First-principles data

Compound  Space group  Case  Functional  Remark  Result
hexagonal OsRu₂Re₃B₉  #189  -  r2SCAN  -  total magnetic moment per atom 0.0 μB per atom
hexagonal Zn₆Ba₂Si₃  #189  -  r2SCAN  -  (ρλ)_max (worst transport axis) 69.0 ×10⁻¹⁶ Ω m²
tetragonal ordered Hf₀.₂₅Zr₀.₇₅O₂  #121  antisite zirconium on the hafnium sublattice  DD-RSH-CAM  -  transition level ε(0/2+) measured from the VBM 1.94 eV; transition level ε(0/2+) measured down from the CBM 4.88 eV
trigonal Mn₂AgK₃Br₉  #164  -  HSE06  -  theoretical spin-resolved band gap (one channel) 4.63 eV
MnAl3N4  Cm  double counting: following, kelvin: 600  PBEsol+DMFT at 600 K  -  relative DMFT spectral weight of the magnetic ions at the poorer gap edge (taken as 0 for no gap or a gap set by a wide band) 0.00 %
orthorhombic Y₃Te₂  #62  -  r2SCAN  -  elastic shear modulus 38 GPa; E 96 GPa
rhombohedral TaNaBr₆  #148  -  HSE06  -  theoretical smallest direct gap 2.92 eV; theoretical Eg^SOC 2.67 eV; theoretical lowest direct energy gap with spin–orbit effects 2.70 eV
monoclinic RuCa₂SbO₆  #14  temperature: 600 K  r2SCAN  -  cubic anharmonic force as a percentage of the harmonic force at classical thermal displacements 24; percent of heat-carrying phonon scattering due to four-phonon processes 15; percent of lattice heat conduction due to interband phonon tunneling 22
monoclinic Bi₄GeS₇  #8  conduction electrons  HSE06 + SOC  -  thermopower at 300 K for a doping level of 1e+18 cm⁻³ -331 μV K⁻¹; thermopower at 300 K for a doping level of 1e+19 cm⁻³ -153 μV K⁻¹; thermopower at 300 K for a doping level of 1e+20 cm⁻³ -47 μV K⁻¹
Mg10Sb2Te7  Imm2  -  r2SCAN+rVV10  -  elastic shear modulus 15 GPa; E 39 GPa
Ca2Au7Ga  P-4m2  -  r2SCAN  -  unscreened Drude plasma energy 4.55 eV; lowest bare plasma energy over all polarisations 4.46 eV; lowest plasmon frequency 9.84 eV; plasmonic figure of merit −ε′/ε″ at 633 nm 0.95; αs (opaque sample) 33 %; daylight transmittance of a 10 nm film 42 %
monoclinic RuPtSr₂O₆  #12  temperature: 300 K  r2SCAN  -  κph ∥ a 4.0 W/m·K; phonon thermal conductivity along b 5.5 W/m·K; c-axis phonon thermal conductivity kph 7.0 W/m·K
Cu3Ni4NbO12  Im-3  -  r2SCAN+U  -  nearest-neighbour Ni–O distance 1.90 Å; nearest-neighbour Cu–O distance 1.93 Å; nearest-neighbour Nb–O distance 2.37 Å
SnGeC4  P3m1  -  PET-OMAD-S (machine-learned potential)  -  softest optical mode frequency at q = 0 (negative if unstable) 30.41 cm-1
Ti4AlAsN2  P-6m2  -  HSE06  -  theoretical VBM–CBM gap 0.0 eV
tetragonal CuLiCs₂Cl₆  #139  -  r2SCAN+rVV10  -  average electron effective mass 6.40 m₀
hexagonal In₂Zn₂S₅  #186  -  r2SCAN + SOC  The undoped crystal's own electrons and holes change the coefficient by 10 μV/K or more up to 10¹⁹ per cm³ at 600 K and up to 10¹⁹ at 900 K, and the second set's often at heavier doping and lower temperature too. Those values, of which some even have their sign reversed, hang on the gap, and on giving electrons and holes the same relaxation time. r2SCAN usually makes a gap too narrow. HSE06 gives these bands a gap of 0.85 eV  Seebeck tensor component Saa at 300 K without doping -293 μV K⁻¹; Seebeck tensor component Saa at 600 K without doping -110 μV K⁻¹; Seebeck tensor component Saa at 900 K without doping -57 μV K⁻¹
rhombohedral Ti₄BaTe₈  #166  -  r2SCAN + SOC  -  spin magnetization 0.06 T
triclinic C₁₀H₁₂ClF₆N₄OPPtS  #2  -  r2SCAN+rVV10  -  O 2p orbital occupancy per atom 4.8; oxygen 2p band centre (filled states only, valence band top at zero) -2.79 eV; N 2p orbital occupancy per atom 3.4; nitrogen 2p band centre (filled states only, valence band top at zero) -4.52 eV; H 1s orbital occupancy per atom 0.6; hydrogen 1s band centre (filled states only, valence band top at zero) -5.43 eV
CdZnSe2  R3m  Se on Cd's site, in the growth that favours it most  r2SCAN+rVV10 with HSE06 band edges  further charges may be stable  defect formation enthalpy with the Fermi energy at midgap 1.51 eV
tetragonal ScCu₄Se₄  #121  -  r2SCAN  -  ⟨V_Bader⟩(Cu) 15.3 Å³; ⟨V_Bader⟩(Sc) 10.5 Å³; ⟨V_Bader⟩(Se) 27.8 Å³
tetragonal PtNi₂Nb₂  #127  -  r2SCAN  -  volume-normalised absorption cross-section of a small spherical particle in water over 400–700 nm 7.7 μm²/μm³; volume-normalised absorption cross-section of a small spherical particle in water over 700–1350 nm 4.4 μm²/μm³
monoclinic BaKr₂F₆  #12  -  diffusion Monte Carlo on cohesion (with LDA's fixed nodes)  -  DMC cohesive energy 2.05 eV per atom
tetragonal BiSn₄In₁₅  #123  -  r2SCAN  -  ε2^inter(0.5 eV) 104; ε2^inter(0.75 eV) 84; ε2^inter(1 eV) 55; ε2^inter(1.25 eV) 36; ε2^inter(1.5 eV) 27; ε2^inter(2 eV) 21
monoclinic Ti₈Se₃  #12  -  r2SCAN  -  average partial charge on titanium by Bader partitioning 0.60 e; average partial charge on selenium by Bader partitioning -1.60 e
trigonal NiCaLiF₆  #163  -  r2SCAN+U  -  rms thermal displacement of Li atoms parallel to c at 298 K 0.142 Å; rms vibrational amplitude of lithium in a direction perpendicular to c at 298 K 0.114 Å; rms thermal displacement of Ca atoms parallel to c at 298 K 0.083 Å; rms vibrational amplitude of calcium in a direction perpendicular to c at 298 K 0.098 Å; rms thermal displacement of Ni atoms parallel to c at 298 K 0.090 Å; rms vibrational amplitude of nickel in a direction perpendicular to c at 298 K 0.081 Å
monoclinic thallium tribromide  #12  -  r2SCAN+rVV10  -  electron effective mass along a direction 13° from the reciprocal axis c* 0.50 m₀; electron effective mass along a direction 13° from [100] 0.63 m₀; conduction-band effective mass along b 0.82 m₀
orthorhombic Zn₈Au₂Cu₃  #65  -  r2SCAN  -  Drude plasma energy ħΩ_p 6.82 eV; vF,rms 10.0 ×10⁵ m/s; product of electrical resistivity ρ and carrier mean free path λ 11.2 ×10⁻¹⁶ Ω m²; smallest principal plasma frequency 6.56 eV; maximum Drude plasma frequency 6.98 eV; resistivity scaling figure of merit ρλ for the best axis 10.5 ×10⁻¹⁶ Ω m²
hexagonal Ag₃Zn₂Sr  #191  -  PBEsol  -  cell volume per atom 20 Å3/atom
monoclinic tetraboron carbide  #8  -  r2SCAN  -  r2SCAN-calculated ε_inf 6.78
La2Ga3Al3  P-6m2  -  r2SCAN  -  E_f -0.6 eV per atom
Ba2CuAu3Sn4  P-4m2  -  r2SCAN  -  crystallographic density Dx 9.07 g/cm³